Computed values

Calculations on CuZn2P2O8 in P-1, triclinic with HSE06 yield a calculated VBM–CBM gap of 3.88 eV.
In experiments on Ga0.8Al0.2As (alloy, F-43m), the band gap is 1.76 eV (film, low temperature, -400 mV bias, photocurrent onset). Calculations on ordered Ga0.8Al0.2As in I-4, tetragonal ((001) biaxial strain, ε = +1.5%) with HSE06@PBE yield a calculated VBM–CBM gap of 1.28 eV.
With HSE06, we obtain for SnPb5S6 in P-31m, trigonal a calculated VBM–CBM gap of 0.00 eV.
Calculations on Y5ScAs6 in C2/m, monoclinic with HSE06 yield a calculated VBM–CBM gap of 0.00 eV.